Simulation summary

compound, space group, system, method, remark, result
YGa2Cu3O6, "C2/m, No. 12", -, AM05, doubtful, hole eff. mass (directional harmonic avg.) 3.086 mₑ
ordered PbSe0.5S0.5, "C2/m, No. 12", -, r²SCAN, doubtful, hole eff. mass (directional harmonic avg.) 0.144 mₑ
PbIn2Te4, "I422, No. 97", -, r²SCAN, -, hole eff. mass (directional harmonic avg.) 0.555 mₑ
ordered PbS0.2Te0.8, "C2/m, No. 12", -, GGA-PBEsol, doubtful, hole eff. mass (directional harmonic avg.) 0.116 mₑ
Sn2PtS6, "C2/m, No. 12", -, OFR2, -, hole eff. mass (directional harmonic avg.) 0.539 mₑ
CsCdP, "P4/nmm, No. 129", -, GGA-PBEsol, -, hole eff. mass (directional harmonic avg.) 0.475 mₑ; Hill shear modulus 16.28 GPa; modulus of elasticity (Hill average) 39.27 GPa; C11 62.96 GPa; C12 11.31 GPa
NaSrAlH6, F-43m, -, OFR2, -, hole eff. mass (directional harmonic avg.) 0.634 mₑ
ordered AuInSe1.5S0.5, "Pm, No. 6", -, rVV10, -, hole eff. mass (directional harmonic avg.) 0.476 mₑ; Hill shear modulus 12.68 GPa; modulus of elasticity (Hill average) 32.51 GPa; Poisson's ratio (Voigt–Reuss–Hill average) 0.282
Cu2BiSbS2F4, "Amm2, No. 38", -, LDA, doubtful, hole eff. mass (directional harmonic avg.) 0.653 mₑ
Au3TaS3Te, "R3m, No. 160", -, GGA-PBEsol, -, hole eff. mass (directional harmonic avg.) 0.448 mₑ; Hill shear modulus 20.07 GPa; modulus of elasticity (Hill average) 51.22 GPa; C11 69.26 GPa; C12 25.13 GPa
In3Ga2AlP6, "Pm, No. 6", -, r²SCAN, -, hole eff. mass (directional harmonic avg.) 0.255 mₑ
quartz (SiO2), "P3_221, No. 154", -, GLLB-SC, doubtful, hole eff. mass (directional harmonic avg.) 3.486 mₑ
Bi4As2S3, "P-3m1, No. 164", -, r²SCAN+D3(BJ), -, hole eff. mass (directional harmonic avg.) 0.262 mₑ
Ba2Sr2AsSbBr2, "P2/m, No. 10", -, r²SCAN, doubtful, hole eff. mass (directional harmonic avg.) 0.695 mₑ
ordered Ba0.5Ca0.5Cd2As2, "Cmmm, No. 65", -, AK13, -, hole eff. mass (directional harmonic avg.) 0.158 mₑ; median of the energy distribution of optical transitions 3.363 eV
ordered Na2Si0.5Ge0.5O3, "Cm, No. 8", 2/2 superlattice, r²SCAN, doubtful, hole eff. mass (directional harmonic avg.) 5.094 mₑ
C4H6N2Te3, "P2_1/c, No. 14", -, r²SCAN+D3(BJ), -, hole eff. mass (directional harmonic avg.) 1.349 mₑ
RbCa2O6At, "R-3, No. 148", -, HSE, doubtful, hole eff. mass (directional harmonic avg.) 3.080 mₑ
NaAlO2, "P6_3/mmc, No. 194", at the lattice parameters of AgAlO2, MS-PBEl, doubtful, hole eff. mass (directional harmonic avg.) 1.081 mₑ
AgMg2BO4, I-42m, -, GGA-PBEsol, -, hole eff. mass (directional harmonic avg.) 1.332 mₑ; Hill shear modulus 53.88 GPa; modulus of elasticity (Hill average) 143.7 GPa; C11 230.9 GPa; C12 117.6 GPa
Cs2GeI4, I4/mmm, -, r²SCAN, -, hole eff. mass (directional harmonic avg.) 0.139 mₑ
Ba2CdN2, "I4/mmm, No. 139", -, GGA-PBEsol, doubtful, hole eff. mass (directional harmonic avg.) 0.654 mₑ
Pb4S3Te, C2/m, -0.75% uniaxial strain along [100], GGA-PBEsol, doubtful: the gap is so narrow that the bands may be inverted, hole eff. mass (directional harmonic avg.) 0.115 mₑ
LiAuHg4In2S8, "Pm, No. 6", -, GGA-PBEsol, -, hole eff. mass (directional harmonic avg.) 1.941 mₑ; Hill shear modulus 14.45 GPa; modulus of elasticity (Hill average) 39.10 GPa; highest zone-center phonon frequency of the computed cell 368.7 cm-1; Poisson's ratio (Voigt–Reuss–Hill average) 0.353; polycrystalline P-wave velocity 3.150 km/s
C18H14N2S4, "P2_1/c, No. 14", "(100) biaxial strain, ε = +1%", mTASK, doubtful, hole eff. mass (directional harmonic avg.) 6.020 mₑ
Zn12Si5GeO24, "P1, No. 1", -, r²SCAN, -, "hole eff. mass (directional harmonic avg.) 3.012 mₑ; highest zone-center phonon frequency of the computed cell 969.1 cm-1; E_mix (ref. Zn2SiO4 and Zn2GeO4, both R-3) 1.363 meV atom⁻¹"
C4H12F4O2Se2Sn2, "P-1, No. 2", -, rVV10, -, hole eff. mass (directional harmonic avg.) 2.595 mₑ
wurtz-stannite AgCd2GaS4, -, "(001) biaxial strain, ε = -3%", GLLB-SC, -, hole eff. mass (directional harmonic avg.) 0.537 mₑ
Mg3Zn3S4Se2, "P3m1, No. 156", -, LDA, -, hole eff. mass (directional harmonic avg.) 0.445 mₑ
Zn2Cr3AlSe8, R-3m, -, r²SCAN, -, hole eff. mass (directional harmonic avg.) 0.431 mₑ; highest spin moment of any atom 3.119 μ_B
ZrSn2S4Se2, Cm, +1.6% uniaxial strain along [010], LAK, -, hole eff. mass (directional harmonic avg.) 0.503 mₑ
BaSnF6, "Fm-3m, No. 225", "(111) biaxial strain, ε = +1.6%", LDA, doubtful, hole eff. mass (directional harmonic avg.) 9.230 mₑ